Calculated properties

Calculations on orthorhombic BaPdSiGe2 in Fmm2, no. 42 with SevenNet-0 (machine-learned potential) yield a cell volume V (20 atoms) of 429.7 Å³ and a volume per atom of 21.48 Å³.

Calculations on orthorhombic Ni3SbAs in Amm2, no. 38 with DFT (r2SCAN) yield a cell volume of 143.1 Å³, a number of atoms in the cell of 10 and a volume per atom of 14.31 Å³.

Calculations on MnB3 in R-3m with DFT (r2SCAN) yield a cell volume V (hexagonal axes) of 189.1 Å³ and a number of formula units Z of 6.

Calculations on rock-salt titanium nitride in Fm-3m, no. 225 with DFT-PBEsol yield a cell volume (Z = 4) of 74.32 Å³ and a volume per atom of 9.290 Å³.

With r2SCAN+U, we obtain for monoclinic KCu3Ni3Sc(P2O7)4 in P2, no. 3 a volume of the conventional unit cell (Z = 1) of 484.0 Å³.

Calculations on tetragonal cadmium chloride in P-4m2, no. 115 with PBE+D3(BJ) yield a cell volume V (3 atoms) of 85.84 Å³.

Calculations on rhombohedral ZrIBr in R-3m, no. 166 with DFT-PBE yield a unit cell volume (hexagonal axes) of 1160 Å³ and a number of atoms in the cell of 36.

With DFT (r2SCAN), we obtain for MnAu2Sn in Fm-3m a conventional cell volume of 298.8 Å³, a number of atoms in the cell of 16 and a volume per atom of 18.67 Å³.

Calculations on cubic Co-Ti compound CoTi2 in Fm-3m, no. 225 with MACE-MPA-0 (machine-learned potential) yield a unit cell volume (12 atoms) of 190.4 Å³.

With DFT (r2SCAN), we obtain for hexagonal RuNb2N3 (ruthenium niobium nitride) in P-62m, no. 189 a unit cell volume (12 atoms) of 128.0 Å³.

With DFT (r2SCAN), we obtain for orthorhombic sodium tetrachlorozincate in Pnma, no. 62 a cell volume V of 700.8 Å³ and a number of formula units Z of 4.

With DFT (r2SCAN), we obtain for CsK2In3F12 in R-3m a unit cell volume (hexagonal axes) of 1049 Å³ and a number of formula units Z of 3.

With r2SCAN+U, we obtain for monoclinic Na2FeCl2F4 in C2/m, no. 12 a unit cell volume of 290.5 Å³ and a number of atoms in the cell of 18.

Calculations on hexagonal Ni3ZnSi2 (nickel zinc silicide) in P6/mmm, no. 191 with DFT (r2SCAN) yield a unit-cell volume of 77.16 Å³ and a number of formula units Z of 1.

Calculations on orthorhombic NaLi2N3 (sodium lithium nitride) in Pmmm, no. 47 with DFT (r2SCAN) yield a cell volume of 130.8 Å³ and a number of formula units Z of 2.

Calculations on In3GaAl2N6 in P3m1 with DFT (LDA) yield a unit cell volume of 152.5 Å³, a number of atoms in the cell of 12 and a volume per atom of 12.71 Å³.